Q: What does DFT-r2SCAN give for CuInGa (Pmmm, orthorhombic)?
A: The Cu 3d partial density of states at the Fermi level per eV per Cu atom is 0.080, the In 5s partial density of states at the Fermi level per eV per In atom is 0.056, the In 5p partial density of states at the Fermi level per eV per In atom is 0.29, the Ga 4s partial density of states at the Fermi level per eV per Ga atom is 0.080 and the Ga 4p partial density of states at the Fermi level per eV per Ga atom is 0.24.

Task: estimate the DFT-r2SCAN result for Y3Co3Al (Cmcm, orthorhombic).
Answer: Y 4d partial density of states at the Fermi level per eV per Y atom 0.46, Co 3d partial density of states at the Fermi level per eV per Co atom 0.41 and Al 3p partial density of states at the Fermi level per eV per Al atom 0.52